Calculated properties

- Rb5O2I (Cmcm): r²SCAN+rVV10 unit cell volume (32 atoms) 1062 Å³, volume per atom 33.18 Å³
- ordered Hf0.75Zr0.25O2 (I-42m): SevenNet-l3i5 (machine-learned potential) unit cell volume 273.3 Å³, number of atoms in the cell 24
- Sr4NiAg (Pmc21): r²SCAN unit cell volume 457.4 Å³, number of formula units Z 2
- Ta2MoH2 (C2): GGA-PBEsol unit cell volume (10 atoms) 111.5 Å³, volume per atom 11.15 Å³
- Cs3BiSe3 (P213): HSEsol unit cell volume (28 atoms) 1176 Å³, volume per atom 42.00 Å³
- Zr2TiSi2 (P4/mbm): PET-OMAD-S (machine-learned potential) unit cell volume 172.3 Å³, number of formula units Z 2, volume per atom 17.23 Å³
- wurtzite GaN (P63mc): r²SCAN unit cell volume 45.48 Å³, number of atoms in the cell 4, volume per atom 11.37 Å³
- Li9Mg7N8 (F-43m): GGA-PBEsol unit cell volume (Z = 4) 972.5 Å³, volume per atom 10.13 Å³